amorphous W58Al21Zr21 by r²SCAN (remark: a learned potential made the glass; this method failed its lab check) -> combined electronic and vibrational thermal conductivity at 600 K 9.27 W/m·K